Task: estimate the DFT (PBEsol) result for Ti$_{2}$Cu$_{3}$Al [Cmmm, orthorhombic].
Answer: cell volume V 163.0 Å³ and number of formula units Z 2